Computed values

K₂Co₃F₈ (C2/m) by r2SCAN+U => magnetisation 0.53 T
AlCrV₂O₆ (R3) by r2SCAN+U => magnetisation 0.12 T
Ba₃AgGa (C2/m) by r2SCAN meta-GGA => magnetisation 0.011 T, spin polarisation at Fermi level 1 %
K₃Ba₂NpO₆ (C2/m) by r2SCAN meta-GGA => magnetisation 0.10 T